Simulation summary

| Formula | Space group | Case | Theory | Remark | Result |
|---|---|---|---|---|---|
| MgTlO6I | P312 | - | LDA | - | average volume per atom 11.8 Å³/atom |
| NaCu4P3 | R-3m | - | MACE-MPA-0 (machine-learned potential) | - | incompressibility 66 GPa |
| Mg2TaON2 | P6_3/mmc | - | r2SCAN | - | average volume per atom 10.0 Å³/atom |
| beta-Ga2O3 | C2/m | complex formed by substitutional germanium on the gallium site and substitutional zinc on the gallium site | HSE06 | shallow levels aren't counted | q_max (most positive stable charge) 2 e; lowest stable charge state 0 e |
| La3SnSi | I4/mcm | - | r2SCAN+rVV10 | - | Wulff-averaged surface energy 1.04 J/m2; percentage area of the main crystallographic form in the equilibrium habit 20 %; flatness of the equilibrium crystal habit 1; elongation of the equilibrium morphology 1.09; sphericity of the equilibrium crystal shape 0.98; energy of formation of a 5 nm nanocrystal -0.529 eV atom⁻¹ |
| AsSBr | P63mc | - | DD-PBE0 | - | calculated lowest direct bandgap 2.007 eV |
| Ag2BeSiSe4 | I-4 | Be vacancy | r2SCAN with HSE06 band edges | further charges may be stable | number of unpaired spins in charge state 0 2; number of unpaired spins in charge state -1 1; number of unpaired spins in charge state -2 0.00 |
| a-Al0.5Si0.5O1.27N0.32/MoSe2 monolayer interface | - | - | r2SCAN with hybrid band edges | a learned potential made the glass; this method failed its lab check | ΔE_c (Al0.5Si0.5O1.27N0.32 relative to MoSe2) 1.979 eV; ΔE_v (MoSe2 relative to Al0.5Si0.5O1.27N0.32) 3.114 eV |
| FeCo2 | P4/mmm | - | r2SCAN | - | largest local moment 3.02 Bohr magnetons; magnetization 2.29 T; absolute DOS spin polarization at E_F 63 %; energy advantage of parallel spin alignment over the best alternative arrangement 278 meV per magnetic atom |
| La2Ti2O7 | Cmc2_1 | - | r2SCAN | signs depend on the cell's orientation | ionic contribution to the Pockels coefficient r33 -15.2 pm/V; ionic contribution to the Pockels coefficient r51 -15.1 pm/V; ionic contribution to the Pockels coefficient r13 -10.9 pm/V; ionic contribution to the Pockels coefficient r23 -3.78 pm/V; ionic contribution to the Pockels coefficient r42 2.21 pm/V |
| Li2AgBiBr6 | C2 | - | r2SCAN+rVV10 | - | calculated bandgap 3.03 eV |
| Ba4SrFeSb2O12 | R-3m | - | r2SCAN+U | - | formation energy -2.48 eV atom⁻¹ |